Simulation summary

According to HSE06, La on Ca's site in antiperovskite Ca3BiN in Pm-3m has a donor level (+/0) above Ev of 1.05 eV and a donor level (+/0) below Ec of 0.00 eV.

At the r2SCAN with HSE06 band edges level, a Ni_Ca center in Ca2O3Sr in P-3m1, No. 164 shows a double acceptor level (−/2−) above Ev of 4.50 eV and a double acceptor level (−/2−) below Ec of 0.50 eV.

At the r2SCAN with HSE06 band edges level, a Li_Sr center in O8RhSr4Ta in Cmmm, No. 65 (site 4j at 0 0.15 0.5) (remark: further charges may be stable) shows an acceptor level (0/−) above Ev of 0.69 eV and an acceptor level (0/−) below Ec of 2.81 eV.

At the r2SCAN with HSE06 band edges level, a H_i center in ordered Sn0.5Ge0.5O2 in I4_1md, No. 109 shows a donor level (+/0) above Ev of 3.04 eV and a donor level (+/0) below Ec of 0.01 eV.

At the r2SCAN+rVV10 with HSE06 band edges level, a La_Ca center in ordered Sr0.5Ca0.5Se in P4/nmm, No. 129 (remark: further charges may be stable) shows a donor level (+/0) above Ev of 2.95 eV and a donor level (+/0) below Ec of 0.04 eV.

At the HSE06 level, a Pr_Ba center in BaGeO9Si3 in P-6c2, No. 188 (remark: 4f levels left out) shows a donor level (+/0) above Ev of 4.74 eV, a donor level (+/0) below Ec of 1.26 eV, an acceptor level (0/−) above Ev of 4.86 eV and an acceptor level (0/−) below Ec of 1.14 eV.

According to HSE06, interstitial H in InNbO4 in P2/c (remark: further charges may be stable) has a donor level (+/0) above Ev of 4.30 eV and a donor level (+/0) below Ec of 0.58 eV.

According to r2SCAN with HSE06 band edges, a V_H center in H10Mg3Rb4 in Cmce, No. 64 (site 8f at 0 0.24 0.36) has a donor level (+/0) above Ev of 2.71 eV, a donor level (+/0) below Ec of 1.75 eV, an acceptor level (0/−) above Ev of 3.91 eV and an acceptor level (0/−) below Ec of 0.55 eV.